First-principles data

1. CrCo2TlCl8 (R-3, no. 148): r2SCAN+U+rVV10 unit cell volume (hexagonal axes) 842.8 Å³, number of atoms in the cell 36